Calculated properties

We ran r2SCAN+rVV10 on Y4Sb3Te (space group Pmmm) and found that its net magnetic moment per formula unit is 0.00 μB.
We ran DFT-r2SCAN on K2Cl3F6 (space group P-1) and found that its magnetic moment per formula unit is 0.00 μB.
We ran DFT-r2SCAN on CoW4Ti9 (space group P6_3/mmc) and found that its magnetic moment is 0.00 μB/formula unit.
We ran DFT-HSE06 on Al3InAs4 (space group P-43m) and found that its total magnetic moment per formula unit is 0.00 μB.
When SnAu2Sc2 (space group P4/mbm) is calculated with r2SCAN+rVV10, the total magnetic moment per formula unit is 0.00 μB.
We ran DFT-r2SCAN on BeMgLiBC2 (space group Pmma) and found that its net magnetic moment per formula unit is 0.00 μB.
When LiTl3U2S6 (space group C2/m) is calculated with r2SCAN+rVV10, the total magnetic moment is 0.00 μB/formula unit.
We ran DFT-r2SCAN on In2(CN2)3 (space group P6322) and found that its total magnetic moment is 0.00 μB per formula unit.
We ran DFT-PBE on MnBaGe (space group P4/nmm) and found that its net moment per formula unit is 0.00 μB.
When Fe3O2F5 (space group Cmmm) is calculated with r2SCAN+U, the magnetic moment is 0.00 μB per formula unit.
When RhYN2 (space group R-3m) is calculated with DFT-r2SCAN, the net magnetic moment per formula unit is 0.00 μB.
We ran r2SCAN+rVV10 on orthorhombic CaCsI3 (space group Pnma) and found that its net magnetic moment is 0.00 μB per formula unit.
We ran DFT-r2SCAN on TmPtScO5 (space group C2/c) (remark: 4f moments left out) and found that its magnetic moment is 0.00 μB/formula unit.
We ran DFT-r2SCAN on RhTiLiAs (space group F-43m) and found that its net moment is 0.95 μB/formula unit.
We ran DFT-r2SCAN on Lu2Sn3Ge (space group I41md) and found that its net magnetic moment is 0.00 μB per formula unit.
When BiAgPo2 (space group Pnma) is calculated with r2SCAN+rVV10, the net magnetic moment is 0.00 μB/formula unit.
When Ga2Pd2Ca (space group I4/mmm) is calculated with DFT-PBEsol, the net magnetic moment is 0.00 μB/formula unit.
When Bi2PbAg2Sr2Ra2Te6 (space group R-3m) is calculated with r2SCAN+rVV10, the total magnetic moment per formula unit is 0.00 μB.
We ran PBE+U on Ni5GdGe (space group P6_3/mmc) (remark: another spin order may be lower) and found that its magnetic moment per formula unit is 6.73 μB.
When Cu2CdSnSe3S (space group Cm) is calculated with DFT-HSE06, the net moment is 0.00 μB per formula unit.
We ran rVV10 on NiPd2CoFe2 (space group P4mm) (remark: another spin order may be lower) and found that its magnetic moment is 8.78 μB per formula unit.
When CuSb (space group Pmma) is calculated with r2SCAN+rVV10, the net moment is 0.00 μB/formula unit.
We ran DFT-r2SCAN on VNi2Si (space group Fm-3m) (remark: the magnetic order is undecided) and found that its total spin moment is 0.00 μB/formula unit.
We ran DFT-r2SCAN on GaB (space group Im-3) and found that its net magnetic moment per formula unit is 0.00 μB.